DFT results

HSE06+D3(BJ) predicts that SnPtS3Se (Cm) (under uniaxial strain of +3% in the [001] direction) has a lowest q = 0 optical phonon frequency ν_opt (minus sign if imaginary) of 94.36 1/cm.
DFT-r2SCAN gives Y2NiIr3Ge4 (P-4m2) a DOS at the Fermi level (SOC included) of 0.47 per eV per atom.
r²SCAN+rVV10 gives CaSnTe2 (P4/mmm) a shear modulus G of 26.2 GPa, a tensile modulus of 65.8 GPa, a lateral contraction ratio ν of 0.25, a theoretical density of 5.36 g cm⁻³, a bulk modulus of elasticity of 44.3 GPa and a Ranganathan–Ostoja-Starzewski anisotropy index of 2.0.
DFT-r2SCAN gives Y2Fe17C2 (C2/m) a ΔEf of -0.04 eV atom⁻¹.